Computed values

We ran DFT-PBEsol on Ga<sub>2</sub>In<sub>2</sub>AsSb<sub>3</sub> in Cm and found that its cell volume V is 478.3 Å³, its number of formula units Z is 2 and its volume per atom is 29.90 Å³. We ran DFT-PBEsol on In5NAs3Sb in R3m and found that its cell volume V (hexagonal axes) is 798.3 Å³ and its number of formula units Z is 3. When Ca<sub>3</sub>S<sub>2</sub>Br<sub>2</sub> in R-3m is calculated with r²SCAN+rVV10, the cell volume V (hexagonal axes, Z = 3) is 556.1 Å³ and the volume per atom is 26.48 Å³. When MgNb2Si in Cmcm is calculated with DFT-r2SCAN, the cell volume V is 288.8 Å³ and the number of formula units Z is 4. We ran DFT-r2SCAN on Al<sub>6</sub>N<sub>5</sub>P in Cm and found that its cell volume V is 282.5 Å³ and its number of formula units Z is 2. We ran EAM (force field) on Fe<sub>3</sub>CoPd<sub>2</sub> in P2/m and found that its cell volume V is 76.77 Å³ and its number of atoms in the cell is 6. We ran DFT-PBEsol on Hf2AlSi2 in C2/m and found that its cell volume V (Z = 2) is 164.1 Å³ and its volume per atom is 16.41 Å³. When Mg2CeSi2 in P4/mmm is calculated with DFT-r2SCAN (remark: doubtful), the cell volume V (5 atoms) is 104.3 Å³ and the volume per atom is 20.87 Å³. When LuCuSe<sub>2</sub> in Pnma is calculated with PET-OMat-S (machine-learned potential), the cell volume V (Z = 4) is 362.2 Å³. We ran DFT-PBE on Sc2TiFe2Ge3 in Cmcm and found that its cell volume V (Z = 4) is 513.9 Å³ and its volume per atom is 16.06 Å³. We ran SG4 on Ti<sub>15</sub>Ru in Pm-3m and found that its cell volume V is 261.4 Å³, its number of atoms in the cell is 16 and its volume per atom is 16.34 Å³. When tiemannite (HgSe) is calculated with SCAN, the cell volume V (8 atoms) is 233.0 Å³. When Hf2TaNbN4 in Pmm2 is calculated with optB88-vdW, the cell volume V is 89.38 Å³ and the number of formula units Z is 1. We ran Stillinger-Weber (force field) on HgCdSSe in P63mc and found that its cell volume V is 210.9 Å³ and its number of atoms in the cell is 8. When Cd<sub>2</sub>SiO<sub>4</sub> in Pnma is calculated with DFT-r2SCAN, the cell volume V (Z = 4) is 366.0 Å³. We ran SCAN on Ti<sub>4</sub>Nb<sub>3</sub> in R-3m and found that its cell volume V (hexagonal axes) is 363.6 Å³, its number of formula units Z is 3 and its volume per atom is 17.31 Å³. We ran DFT-r2SCAN on Sr<sub>2</sub>H<sub>2</sub>S in P-3m1 and found that its cell volume V is 105.9 Å³ and its number of formula units Z is 1. When GaAlAs2 in P3m1 is calculated with DFT (LDA), the cell volume V (12 atoms) is 267.1 Å³. When BiY2FeO6 in R3 is calculated with MACE-MPA-0 (machine-learned potential) (remark: not the ground state), the cell volume V (hexagonal axes) is 430.8 Å³ and the number of formula units Z is 3. When Eu<sub>2</sub>Ti<sub>2</sub>O<sub>5</sub>S<sub>2</sub> in I4/mmm is calculated with DFT-r2SCAN, the cell volume V (Z = 2) is 336.8 Å³. When Sr2Ni4Mg3Zn3 in Cmmm is calculated with PET-OMat-S (machine-learned potential), the cell volume V is 446.3 Å³ and the number of atoms in the cell is 24. When La6Co2Al in Immm is calculated with DFT-r2SCAN, the cell volume V is 1020 Å³ and the number of atoms in the cell is 36. When TiIrCoAl in P4mm is calculated with DFT-r2SCAN, the cell volume V is 53.03 Å³ and the number of atoms in the cell is 4. When Mn<sub>2</sub>C in P6<sub>3</sub>/mmc is calculated with DFT-r2SCAN, the cell volume V is 52.10 Å³, the number of formula units Z is 2 and the volume per atom is 8.683 Å³. When Mg<sub>2</sub>Ti<sub>4</sub>CN in P-3m1 is calculated with MACE-MPA-0 (machine-learned potential), the cell volume V is 118.3 Å³ and the number of atoms in the cell is 8. We ran DFT-r2SCAN on SrAu<sub>2</sub>AgZn<sub>2</sub> in P-3m1 and found that its cell volume V is 124.2 Å³, its number of formula units Z is 1 and its volume per atom is 20.69 Å³. When HfZr<sub>6</sub>Zn<sub>5</sub> in Immm is calculated with DFT-r2SCAN, the cell volume V (Z = 2) is 458.6 Å³. When C<sub>8</sub>H<sub>6</sub>O<sub>4</sub>S<sub>2</sub> in P-1 is calculated with r²SCAN+D4, the cell volume V (Z = 1) is 213.4 Å³ and the volume per atom is 10.67 Å³. When ZrMo<sub>2</sub>N<sub>3</sub> in Cmc2<sub>1</sub> is calculated with MACE-MPA-0 (machine-learned potential), the cell volume V is 264.1 Å³ and the number of atoms in the cell is 24. When fluorite-type PtAl2 in Fm-3m is calculated with OFR2, the cell volume V is 204.1 Å³ and the number of formula units Z is 4. When Tl<sub>3</sub>SbTeSe<sub>2</sub> in P2<sub>1</sub>2<sub>1</sub>2<sub>1</sub> is calculated with HSE06+D3, the cell volume V is 833.8 Å³, the number of formula units Z is 4 and the volume per atom is 29.78 Å³. We ran DFT-PBE on IrCuB in Fdd2 and found that its cell volume V (Z = 16) is 572.2 Å³.